## FeCoCs2O6 (space group P21/m, monoclinic)
r²SCAN+U results
remark: the magnetic order is undecided
magnetic moment: 5.0 μB/formula unit

## Co2PtFe8 (space group C2/m)
r²SCAN results
remark: another spin order may be lower
magnetic moment: 26.73 μB/formula unit

## Mn4TaTi (space group F-43m, cubic)
LAK results
remark: doubtful; other calculations of this phase find no net moment
magnetic moment: 5.48 μB/formula unit

## VCaO2 (space group R-3m, rhombohedral)
r²SCAN results
magnetic moment: 0.00 μB/formula unit

## MnAg2N2 (space group P-3m1, trigonal)
LDA (VWN) results
remark: another spin order may be lower
magnetic moment: 2.30 μB/formula unit

## Ga5Ru6Ge (space group P-3m1, trigonal)
r²SCAN results
magnetic moment: 0.00 μB/formula unit

## In2Ti4CN (space group P-3m1, trigonal)
GGA-PBEsol results
magnetic moment: 0.00 μB/formula unit

## HgLa2C2 (space group I4/mmm, tetragonal)
GGA-PBEsol results
magnetic moment: 0.00 μB/formula unit

## AlMgKP2 (space group P3m1, trigonal)
HSE06 results
magnetic moment: 0.00 μB/formula unit

## VW3Se7Te (space group P3m1)
rVV10 results
remark: another spin order may be lower
magnetic moment: 0.91 μB/formula unit

## CuAgCo2 (space group P-6m2, hexagonal)
optB88-vdW results
remark: another spin order may be lower
magnetic moment: 3.28 μB/formula unit

## CrBiO4 (space group C2/c)
mBEEF results
remark: another spin order may be lower
magnetic moment: 1.00 μB/formula unit

## Sr3Fe2O7H2 (space group Cmmm, orthorhombic)
r²SCAN+rVV10 results
magnetic moment: 0.00 μB/formula unit

## CoS2 (space group Pa-3)
SCAN results
magnetic moment: 1.00 μB/formula unit

## CaCl2-type calcium bromide (space group Pnnm, orthorhombic)
rev-vdW-DF2 results
magnetic moment: 0.00 μB/formula unit

## AgLi3Te2 (space group Ia-3, cubic)
r²SCAN results
magnetic moment: 0.00 μB/formula unit